{"formula": "CaVP2O7", "sg": "P21/c, monoclinic", "xc": "r2SCAN+U", "atomic volume [Å³ per atom]": 11.9}
{"formula": "BaYMgNbO6", "sg": "P1", "xc": "DFT-r2SCAN", "remark": "signs depend on the cell's orientation", "piezoelectric charge constant (d21) [pC/N]": -1.7, "piezoelectric charge constant (d22) [pC/N]": 5.1, "piezoelectric charge constant (d23) [pC/N]": 0.1, "piezoelectric charge constant (d24) [pC/N]": -5.1, "piezoelectric charge constant (d25) [pC/N]": -2.7, "piezoelectric charge constant (d26) [pC/N]": 1.9}
{"formula": "glassy S0.56Ge0.28Se0.16", "xc": "r2SCAN+rVV10", "remark": "a learned potential made the glass", "Born effective charge averaged over Ge atoms [e]": 2.41, "Born effective charge averaged over S atoms [e]": -1.05, "Born effective charge averaged over Se atoms [e]": -0.63}
{"formula": "GdScO3", "sg": "Pnma, orthorhombic", "xc": "HSEsol", "calculated Eg^dir [eV]": 6.21}
{"formula": "SnSi4Ge2C", "sg": "Cm", "case": "-4.5% biaxial strain in the (001) plane", "xc": "DFT (LDA)", "remark": "doubtful", "minimum optical phonon frequency ω_min at the Γ point (imaginary modes negative) [1/cm]": 59.67}
{"formula": "Mg4RhIrSn2", "sg": "P-6m2", "xc": "DFT-r2SCAN", "g(EF) [per eV per atom]": 0.35}
{"formula": "Ru2GaGe", "sg": "P4/mmm, tetragonal", "xc": "DFT-r2SCAN", "perceptual lightness L*": 72, "CIELAB red-green coordinate a*": -3, "b* (CIELAB color)": -9, "C* value in CIELAB color space": 10}
{"formula": "Zr6O", "sg": "P-31m", "xc": "DFT-r2SCAN", "absorption cross section per unit volume of a small sphere in water from 400 to 700 nm [μm²/μm³]": 13, "absorption cross section per unit volume of a small sphere in water from 700 to 1350 nm [μm²/μm³]": 3.9}